Simulation summary

compound & symmetry & case & functional & surface energy [J/m2] \\
\hline
Sc2Zr2C2NHF & R3m & (0001) surface & r2SCAN & 0.20 \\